Calculated properties

r2SCAN+U and HSE06 gives Mn2O(BO3) in P21/c, no. 14 a static k value of 11.
r2SCAN meta-GGA gives La3Y13O24 in C2, no. 5 a static k value of 14.
r2SCAN meta-GGA gives FeAsP in Pmn21, no. 31 a static k value of 33.
DFT (PBEsol) gives BaY2ZnO5 in Pnma, no. 62 a static k value of 21. When BaY2ZnO5 (Pnma) is measured, the static permittivity is 15.4 (ceramic, at 10 GHz).
r2SCAN meta-GGA predicts that MgP in P42/mnm, no. 136 has a static k value of 9.
r2SCAN and r2SCAN+rVV10 gives rhombohedral perovskite CsGeBr3 a static k value of 14.
r2SCAN and r2SCAN+rVV10 gives Mo3Te2Se4 in P-6m2 a static k value of 14.
r2SCANh gives ilmenite-type ZnTiO3 in R-3 a static k value of 24. In the lab, it shows a static permittivity of 19 (ceramic, at 10 GHz).
r2SCAN meta-GGA predicts that Ca2(AsO4)Cl in Pbcm, no. 57 has a static k value of 9.